Simulation summary

Calculations on Fe on Tb's site in TbBi2O4Br (P4/mmm) with HSE06 (remark: 4f levels left out) yield a (-1/0) charge transition level above the VBM of 1.76 eV and a (-1/0) charge transition level below the CBM of 0.52 eV.

Calculations on the (W(Hf)–H(i)) defect complex in monoclinic HfO2 with HSE06 yield a (-1/0) charge transition level above the VBM of 4.69 eV and a (-1/0) charge transition level below the CBM of 1.00 eV.

Calculations on O vacancy in Nb2MoO8 (P1) (site 1a at 1.0 0.55 0.0) with DD-RSH-CAM (remark: further charges may be stable) yield a (+1/+2) charge transition level above the VBM of 3.64 eV and a (+1/+2) charge transition level below the CBM of 0.72 eV.

With HSE06, we obtain for S vacancy in Al4(P2S6)3 (C2) (site 4c at 0.08 0.02 0.76) a (0/+1) charge transition level above the VBM of 0.33 eV and a (0/+1) charge transition level below the CBM of 2.87 eV.

Calculations on the (Ga(Si)–Mg(Si)) defect complex in 4H-SiC with r²SCAN (remark: at or just beyond a band edge in HSE06) yield a (0/+1) charge transition level above the VBM of -0.17 eV.

Calculations on Li vacancy in LiHo3Ge2O8F2 (C2/c) with r²SCAN with HSE06 band edges (remark: further charges may be stable; 4f levels left out) yield a (-1/0) charge transition level above the VBM of 1.60 eV and a (-1/0) charge transition level below the CBM of 4.58 eV.

With HSE06, we obtain for a substitutional vanadium impurity at the Ge site in orthorhombic KGeO(PO4) (Pna21) (Wyckoff site 4a, x = 0.13, y = 0.5, z = 0.56) a (0/+1) charge transition level above the VBM of 1.74 eV, a (0/+1) charge transition level below the CBM of 3.90 eV, a (-1/0) charge transition level above the VBM of 3.46 eV and a (-1/0) charge transition level below the CBM of 2.18 eV.

With HSE06, we obtain for the V(Al) defect in WZ AlAs a (-3/-2) charge transition level above the VBM of 1.41 eV and a (-3/-2) charge transition level below the CBM of 0.99 eV.

With HSE06, we obtain for the H(i) defect in rhombohedral Sc3In3ZrSe8 (R-3m) a (-1/0) charge transition level above the VBM of 0.00 eV and a (-1/0) charge transition level below the CBM of 0.29 eV.

Calculations on the Ge(In) defect in cubic ZrAuIn (F-43m) with r²SCAN with HSE06 band edges yield a (0/+1) charge transition level above the VBM of 0.67 eV and a (0/+1) charge transition level below the CBM of 0.01 eV.

With HSE06, we obtain for the Bi(Y) defect in melt-quenched amorphous Y0.4O0.6 (site average) (remark: this method failed its lab check; a learned potential made the glass) a (0/+2) charge transition level above the VBM of 1.46 eV and a (0/+2) charge transition level below the CBM of 3.73 eV.

Calculations on P vacancy in Cd2GeSiP4 (I-4) with DD-RSH-CAM (remark: further charges may be stable) yield a (-2/-1) charge transition level above the VBM of 1.98 eV and a (-2/-1) charge transition level below the CBM of 0.11 eV.

With r²SCAN, we obtain for the (Ti(Hf)–V(Si)) defect complex in zircon-type HfSiO4 (remark: Ti_Hf–v_Si(-4) may not be converged; Ti_Hf–v_Si can rearrange into a lower defect) a (-4/-3) charge transition level above the VBM of 2.14 eV.

Calculations on F on Te's site in ScSb3Te6 (R-3m) (site 9e at 0.5 0 0) with HSE06 yield a (-1/+1) charge transition level above the VBM of 0.70 eV and a (-1/+1) charge transition level below the CBM of 0.32 eV.

With DD-RSH-CAM, we obtain for a native vanadium interstitial in zircon ScVO4 (remark: further charges may be stable) a (+3/+5) charge transition level above the VBM of 1.20 eV, a (+3/+5) charge transition level below the CBM of 4.44 eV, a (+2/+3) charge transition level above the VBM of 2.49 eV, a (+2/+3) charge transition level below the CBM of 3.15 eV, a (+1/+2) charge transition level above the VBM of 2.85 eV and a (+1/+2) charge transition level below the CBM of 2.78 eV.

Calculations on the Mg(Al) defect in triclinic GaAl3O6 (P-1) (site multiplicity 2, Wyckoff letter i, coordinates 0.32, 0.08, 0.68) with r²SCAN with HSE06 band edges (remark: further charges may be stable) yield a (-1/0) charge transition level above the VBM of 1.40 eV and a (-1/0) charge transition level below the CBM of 4.36 eV.

With r²SCAN with HSE06 band edges, we obtain for the C(O) defect in kotoite (Mg3(BO3)2) (4g (0.25, 0.68, 0)) (remark: further charges may be stable) a (-1/0) charge transition level above the VBM of 3.06 eV, a (-1/0) charge transition level below the CBM of 4.20 eV, a (-2/-1) charge transition level above the VBM of 5.79 eV and a (-2/-1) charge transition level below the CBM of 1.48 eV.

Calculations on the In(i) defect in orthorhombic CaIn2S4 (Cccm) with HSE06 (remark: further charges may be stable) yield a (+1/+3) charge transition level above the VBM of 0.61 eV, a (+1/+3) charge transition level below the CBM of 2.50 eV, a (0/+1) charge transition level above the VBM of 3.08 eV and a (0/+1) charge transition level below the CBM of 0.02 eV.

With DD-RSH-CAM, we obtain for O vacancy in ZnTaO3F (P-1) (site 2i at 0.24 0.31 0.5) (remark: further charges may be stable) a (-2/-1) charge transition level above the VBM of 7.73 eV.

With r²SCAN with HSE06 band edges, we obtain for the S(P) defect in monoclinic Ag3P11 (Cm) (Wyckoff site 2a, x = 0.81, y = 0, z = 0.04) a (0/+1) charge transition level above the VBM of 0.94 eV, a (0/+1) charge transition level below the CBM of 0.51 eV, a (-1/0) charge transition level above the VBM of 0.96 eV and a (-1/0) charge transition level below the CBM of 0.48 eV.

Calculations on the Ti(i) defect in orthorhombic SrTiO3 (Imma) with DD-RSH-CAM (remark: By its imaginary polar vibration the perfect crystal would distort at 0 K, and these numbers are for the undistorted form) yield a (+3/+4) charge transition level above the VBM of 2.81 eV and a (+3/+4) charge transition level below the CBM of 1.50 eV.

With DD-RSH-CAM, we obtain for K on Ba's site in Ba3P2Se8 (P21/c) (site 4e at 0.42 0.52 0.33) (remark: further charges may be stable) a (-1/0) charge transition level above the VBM of 0.29 eV and a (-1/0) charge transition level below the CBM of 2.16 eV.

Calculations on the H(i) defect in CuAu-ordered GaAlN2 with r²SCAN with HSE06 band edges yield a (-1/+1) charge transition level above the VBM of 2.89 eV and a (-1/+1) charge transition level below the CBM of 1.28 eV.

Calculations on the N(S) defect in monoclinic Ga4SnS7 (Pc) (Wyckoff site 2a, x = 0.22, y = 0.24, z = 0.93) with r²SCAN with HSE06 band edges (remark: further charges may be stable) yield a (-1/0) charge transition level above the VBM of 0.78 eV and a (-1/0) charge transition level below the CBM of 2.47 eV.